Compound  Symmetry  Case  Method  Result
CuCdGe2O6  C2/c  -  r2SCAN+U  electric field gradient (EFG) Vzz at germanium nuclei -6.09 ×10²¹ V/m²; asymmetry parameter η of the Ge EFG tensor 0.03; Ge quadrupolar coupling magnitude 28.9 MHz; highest pure quadrupole resonance frequency of germanium 4.81 MHz
tetragonal FeIr₆Cu  No. 123  in the FePt₆Cu lattice  HSE06  magnetic moment per atom 0.85 μ_B/atom
monoclinic Zn₂TeSe  No. 8  at T = 600 K  r2SCAN+rVV10  frequency at which the normalised accumulated lattice thermal conductivity reaches 50% 38 cm⁻¹; frequency at which the normalised accumulated lattice thermal conductivity reaches 90% 89 cm⁻¹
trigonal Sc₃Ag₂Al  No. 164  -  PBEsol  formation energy from the elements -0.36 eV/atom